First-principles data

At the PBEsol level, CsAgRuCl6 (P312) shows a unit-cell volume (Z = 1) of 280.3 Å³.

At the AM05 level, aluminum orthoniobate (Pnc2) shows a conventional cell volume of 121.6 Å³ and a number of atoms in the cell of 12.

According to HSE06, Cu2Ni (Cmcm) has a cell volume V of 136.8 Å³ and a number of atoms in the cell of 12.

According to SOGGA, Sr2Mg2Ag4Al3In (Cm) has a cell volume of 534.9 Å³ and a number of formula units Z of 2.

According to SevenNet-0 (machine-learned potential), Sr2TiPbO6 (P4/mmm) has a unit-cell volume (10 atoms) of 139.6 Å³ and a volume per atom of 13.96 Å³.

According to PBEsol, Li2RhGa (F-43m) has a unit-cell volume of 210.5 Å³ and a number of formula units Z of 4.

According to r2SCAN, MgIr2Pt2Zn3 (P4/mmm) has a volume of the unit cell (8 atoms) of 112.6 Å³.

At the MACE-MPA-0 (machine-learned potential) level, HfTiNb6 (Cmmm) shows a unit cell volume (16 atoms) of 297.0 Å³.

At the PBEsol level, KBa2O6Br (Fm-3m) shows a conventional cell volume of 592.1 Å³ and a number of atoms in the cell of 40.

At the r2SCAN+U+rVV10 level, MnAsO4·H2O (C2/c) shows a cell volume V of 376.6 Å³ and a number of formula units Z of 4.

At the PBEsol level, Cd3Hg2Se5 (R3m) shows a unit cell volume (hexagonal axes) of 856.6 Å³ and a number of formula units Z of 3.

At the TM level, LaY2LuO6 (P3m1) shows a unit cell volume of 139.9 Å³, a number of formula units Z of 1 and a volume per atom of 13.99 Å³.

At the r2SCAN level, Al2ZrN3 (R3m) shows a volume of the conventional unit cell (hexagonal axes) of 401.4 Å³, a number of atoms in the cell of 36 and a volume per atom of 11.15 Å³.

At the r2SCAN level, Be2Mg5S4Se3 (R3m) shows a cell volume (hexagonal axes) of 907.3 Å³ and a number of atoms in the cell of 42.

At the r2SCAN+rVV10 level, PbTe23S11O80(SO4) (P1) shows a unit cell volume (Z = 1) of 1710 Å³ and a volume per atom of 14.25 Å³.

At the MACE-MPA-0 (machine-learned potential) level, V3Ni4 (I4/mmm) shows a unit cell volume (14 atoms) of 167.9 Å³.